Compound & Symmetry & Functional & Result \\
\hline
BaMoF$_{6}$ & R-3m & r2SCAN & unit cell volume (hexagonal axes, 24 atoms) 358.5 Å³; volume per atom 14.94 Å³ \\
ZnCu2Ge & Fm-3m & PBEsol & unit cell volume 212.4 Å³; number of atoms in the cell 16 \\
AlGa4Sb3Se3 & Pmm2 & PBEsol & unit cell volume 306.8 Å³; number of atoms in the cell 11 \\
ScInGa$_{2}$O$_{6}$ & P-3m1 & MACE-MPA-0 (machine-learned potential) & unit cell volume (10 atoms) 116.8 Å³ \\
InGaB$_{2}$Sb$_{4}$ & Amm2 & PET-MAD-S 1.6 (machine-learned potential) & unit cell volume 389.8 Å³; number of atoms in the cell 16 \\
AuBiPF & P3m1 & PBE+D3(BJ) & unit cell volume 90.76 Å³; number of formula units Z 1 \\
MgGeBr$_{6}$ & R3 & SevenNet-0+D3(BJ) (machine-learned potential) & unit cell volume (hexagonal axes) 706.3 Å³; number of atoms in the cell 24 \\
Li$_{2}$Sc$_{3}$Cr$_{3}$O$_{6}$(CO$_{3}$)$_{4}$ & P-1 & r2SCAN & unit cell volume 308.7 Å³; number of formula units Z 1 \\
hexagonal dinickel silicide & - & GFN1-xTB (tight binding) & unit cell volume 76.37 Å³; number of formula units Z 2; volume per atom 12.73 Å³ \\
MoSSe & P-6m2 & PBE+D3(BJ) & unit cell volume (6 atoms) 110.7 Å³; volume per atom 18.44 Å³ \\
CsClF2 & P63/mmc & PBEsol & unit cell volume 235.4 Å³; number of atoms in the cell 8 \\
La$_{2}$AgAu & R3m & PBEsol & unit cell volume (hexagonal axes, Z = 3) 351.4 Å³; volume per atom 29.29 Å³ \\
trirutile-type lithium hexafluorotitanate & - & HSE06 & unit cell volume (Z = 2) 194.2 Å³ \\
ErVO4 & I41/amd & PET-OMat-S (machine-learned potential) & unit cell volume 323.1 Å³; number of atoms in the cell 24 \\
cesium hexafluorohafnate & P-3m1 & PBE & unit cell volume 189.5 Å³; number of atoms in the cell 9 \\
La$_{2}$Se$_{2}$S & Cmc2$_{1}$ & r²SCAN+rVV10 & unit cell volume (Z = 4) 558.2 Å³ \\
SrPmAl3O7 & Cmm2 & r2SCAN & unit cell volume (48 atoms) 635.0 Å³ \\
KLaTi$_{2}$O$_{6}$ & I-42m & r²SCAN+rVV10 & unit cell volume 235.6 Å³; number of atoms in the cell 20 \\
Ag$_{16}$In$_{8}$Al$_{8}$TeSe$_{31}$ & P1 & HSEsol & unit cell volume 1644 Å³; number of formula units Z 1 \\
CsKNa2Mg4P4 & I4mm & r2SCAN & unit cell volume 614.6 Å³; number of formula units Z 2 \\
CuPt2SnO7 & P-1 & r²SCAN+U & unit cell volume 247.1 Å³; number of formula units Z 2 \\
CuAlSi$_{2}$P$_{4}$ & Pc & r2SCAN & unit cell volume 295.2 Å³; number of formula units Z 2 \\
Mg$_{3}$MoN$_{4}$ & Pmn2$_{1}$ & r²SCANh & unit cell volume (16 atoms) 203.2 Å³; volume per atom 12.70 Å³ \\
Ag$_{3}$(NO$_{3}$)$_{2}$(N$_{3}$) & Cmc2$_{1}$ & r2SCAN & unit cell volume 717.4 Å³; number of atoms in the cell 56; volume per atom 12.81 Å³ \\